Task: estimate the r2SCAN result for Mn2S4Ti in C2/m, #12.
Answer: constant-volume heat capacity (Cv, 50 K) 35.0 J/(mol K), constant-volume heat capacity (Cv, 100 K) 92.4 J/(mol K), constant-volume heat capacity (Cv, 200 K) 144.2 J/(mol K), constant-volume heat capacity (Cv, 298 K) 159.6 J/(mol K), constant-volume heat capacity (Cv, 600 K) 170.8 J/(mol K) and constant-volume heat capacity (Cv, 1000 K) 172.9 J/(mol K)

Q: What does r2SCAN+rVV10 give for Bi2O4Zn in C2/m, #12?
A: The constant-volume heat capacity (Cv, 50 K) is 42.0 J/(mol K), the constant-volume heat capacity (Cv, 100 K) is 78.4 J/(mol K), the constant-volume heat capacity (Cv, 200 K) is 126.0 J/(mol K), the constant-volume heat capacity (Cv, 298 K) is 147.7 J/(mol K), the constant-volume heat capacity (Cv, 600 K) is 166.6 J/(mol K) and the constant-volume heat capacity (Cv, 1000 K) is 171.5 J/(mol K).

Q: What does r2SCAN+rVV10 give for Cl6CuOs in C2/m, #12?
A: The constant-volume heat capacity (Cv, 50 K) is 59.2 J/(mol K), the constant-volume heat capacity (Cv, 100 K) is 116.0 J/(mol K), the constant-volume heat capacity (Cv, 200 K) is 168.0 J/(mol K), the constant-volume heat capacity (Cv, 298 K) is 184.0 J/(mol K), the constant-volume heat capacity (Cv, 600 K) is 195.2 J/(mol K) and the constant-volume heat capacity (Cv, 1000 K) is 198.4 J/(mol K).

Task: estimate the r2SCAN result for AlF6PdRb in Pnma, #62.
Answer: constant-volume heat capacity (Cv, 50 K) 51.3 J/(mol K), constant-volume heat capacity (Cv, 100 K) 97.2 J/(mol K), constant-volume heat capacity (Cv, 200 K) 157.5 J/(mol K), constant-volume heat capacity (Cv, 298 K) 186.3 J/(mol K), constant-volume heat capacity (Cv, 600 K) 213.3 J/(mol K) and constant-volume heat capacity (Cv, 1000 K) 220.5 J/(mol K)

Task: estimate the r2SCAN+rVV10 result for BaGeS4Si in P2_1/m, #11.
Answer: constant-volume heat capacity (Cv, 50 K) 49.7 J/(mol K), constant-volume heat capacity (Cv, 100 K) 94.5 J/(mol K), constant-volume heat capacity (Cv, 200 K) 137.2 J/(mol K), constant-volume heat capacity (Cv, 298 K) 154.0 J/(mol K), constant-volume heat capacity (Cv, 600 K) 168.7 J/(mol K) and constant-volume heat capacity (Cv, 1000 K) 172.2 J/(mol K)

Task: estimate the r2SCAN+U result for MnTiGeO6 in P42nm.
Answer: constant-volume heat capacity (Cv, 50 K) 9.0 J/(mol K), constant-volume heat capacity (Cv, 100 K) 44.1 J/(mol K), constant-volume heat capacity (Cv, 200 K) 115.2 J/(mol K), constant-volume heat capacity (Cv, 298 K) 157.5 J/(mol K), constant-volume heat capacity (Cv, 600 K) 203.4 J/(mol K) and constant-volume heat capacity (Cv, 1000 K) 216.0 J/(mol K)

Q: What does r2SCAN give for α-hafnium oxyphosphate (Hf2O(PO4)2) in C2/m, #12?
A: The constant-volume heat capacity (Cv, 50 K) is 34 J/(mol K), the constant-volume heat capacity (Cv, 100 K) is 90 J/(mol K), the constant-volume heat capacity (Cv, 200 K) is 166 J/(mol K), the constant-volume heat capacity (Cv, 298 K) is 213 J/(mol K), the constant-volume heat capacity (Cv, 600 K) is 281 J/(mol K) and the constant-volume heat capacity (Cv, 1000 K) is 307 J/(mol K).

Q: What does r2SCAN give for B6CdO18Sr6Zr in R-3, #148?
A: The constant-volume heat capacity (Cv, 50 K) is 115 J/(mol K), the constant-volume heat capacity (Cv, 100 K) is 275 J/(mol K), the constant-volume heat capacity (Cv, 200 K) is 451 J/(mol K), the constant-volume heat capacity (Cv, 298 K) is 547 J/(mol K), the constant-volume heat capacity (Cv, 600 K) is 691 J/(mol K) and the constant-volume heat capacity (Cv, 1000 K) is 752 J/(mol K).

Task: estimate the r2SCAN result for B6O18Sr7Zr in R-3, #148.
Answer: constant-volume heat capacity (Cv, 50 K) 122 J/(mol K), constant-volume heat capacity (Cv, 100 K) 282 J/(mol K), constant-volume heat capacity (Cv, 200 K) 454 J/(mol K), constant-volume heat capacity (Cv, 298 K) 547 J/(mol K), constant-volume heat capacity (Cv, 600 K) 691 J/(mol K) and constant-volume heat capacity (Cv, 1000 K) 752 J/(mol K)

Task: estimate the r2SCAN+U result for Mg31NiO32 in Pm-3m.
Answer: constant-volume heat capacity (Cv, 50 K) 32 J/(mol K), constant-volume heat capacity (Cv, 100 K) 256 J/(mol K), constant-volume heat capacity (Cv, 200 K) 851 J/(mol K), constant-volume heat capacity (Cv, 298 K) 1171 J/(mol K), constant-volume heat capacity (Cv, 600 K) 1472 J/(mol K) and constant-volume heat capacity (Cv, 1000 K) 1549 J/(mol K)

Task: estimate the r2SCAN result for Dy4FNa5O16Si4 in I-4, #82.
Answer: constant-volume heat capacity (Cv, 50 K) 93 J/(mol K), constant-volume heat capacity (Cv, 100 K) 258 J/(mol K), constant-volume heat capacity (Cv, 200 K) 453 J/(mol K), constant-volume heat capacity (Cv, 298 K) 552 J/(mol K), constant-volume heat capacity (Cv, 600 K) 678 J/(mol K) and constant-volume heat capacity (Cv, 1000 K) 720 J/(mol K)

Task: estimate the r2SCAN result for Hf3SnO8 in P2.
Answer: constant-volume heat capacity (Cv, 50 K) 35 J/(mol K), constant-volume heat capacity (Cv, 100 K) 92 J/(mol K), constant-volume heat capacity (Cv, 200 K) 180 J/(mol K), constant-volume heat capacity (Cv, 298 K) 228 J/(mol K), constant-volume heat capacity (Cv, 600 K) 277 J/(mol K) and constant-volume heat capacity (Cv, 1000 K) 290 J/(mol K)

Q: What does r2SCAN give for pyroxene-type BiGaO3?
A: The constant-volume heat capacity (Cv, 50 K) is 23.5 J/(mol K), the constant-volume heat capacity (Cv, 100 K) is 49.5 J/(mol K), the constant-volume heat capacity (Cv, 200 K) is 82.5 J/(mol K), the constant-volume heat capacity (Cv, 298 K) is 99.5 J/(mol K), the constant-volume heat capacity (Cv, 600 K) is 117.0 J/(mol K) and the constant-volume heat capacity (Cv, 1000 K) is 121.5 J/(mol K).

Task: estimate the r2SCAN result for Ru2SiZr in Fm-3m, #225.
Answer: constant-volume heat capacity (Cv, 50 K) 14.0 J/(mol K), constant-volume heat capacity (Cv, 100 K) 49.6 J/(mol K), constant-volume heat capacity (Cv, 200 K) 81.6 J/(mol K), constant-volume heat capacity (Cv, 298 K) 90.8 J/(mol K), constant-volume heat capacity (Cv, 600 K) 97.6 J/(mol K) and constant-volume heat capacity (Cv, 1000 K) 98.8 J/(mol K)

Q: What does r2SCAN+U give for CaCrF5 in C2/c, #15?
A: The constant-volume heat capacity (Cv, 50 K) is 26.6 J/(mol K), the constant-volume heat capacity (Cv, 100 K) is 69.3 J/(mol K), the constant-volume heat capacity (Cv, 200 K) is 121.1 J/(mol K), the constant-volume heat capacity (Cv, 298 K) is 144.2 J/(mol K), the constant-volume heat capacity (Cv, 600 K) is 165.9 J/(mol K) and the constant-volume heat capacity (Cv, 1000 K) is 171.5 J/(mol K).

Task: estimate the r2SCAN result for Ag3LiO2 in Ibam, #72.
Answer: constant-volume heat capacity (Cv, 50 K) 45.6 J/(mol K), constant-volume heat capacity (Cv, 100 K) 74.4 J/(mol K), constant-volume heat capacity (Cv, 200 K) 112.2 J/(mol K), constant-volume heat capacity (Cv, 298 K) 129.6 J/(mol K), constant-volume heat capacity (Cv, 600 K) 144.0 J/(mol K) and constant-volume heat capacity (Cv, 1000 K) 147.6 J/(mol K)